DFT results

orthorhombic Ca4Mn5CuNi2As8 (space group Fmm2, #42); r2SCAN; conventional cell volume 1513 Å³; number of formula units Z 4; volume per atom 18.91 Å³
hexagonal Hf3Ni3Ge2Si (space group P-62m, #189); PBEsol; conventional cell volume 132.0 Å³; number of formula units Z 1; volume per atom 14.66 Å³
orthorhombic CoCu2Al4 (space group Cmmm, #65); PET-OMat-S (machine-learned potential); conventional cell volume 194.2 Å³; number of formula units Z 2
Ge2Te (space group Cmcm); LDA; conventional cell volume (12 atoms) 315.9 Å³
Rb2AgInCl6 double perovskite (space group Fm-3m, #225); PBEsol; conventional cell volume (Z = 4) 1094 Å³
ZrTiVN4 (space group Cmc21); PET-OMat-S (machine-learned potential); conventional cell volume 286.6 Å³; number of formula units Z 4; volume per atom 10.24 Å³
cubic CaSi2 (space group P4_332, #212); LDA; conventional cell volume 244.5 Å³; number of atoms in the cell 12
orthorhombic Cs2CuP (space group Cmcm, #63); PBE; conventional cell volume 545.6 Å³; number of formula units Z 4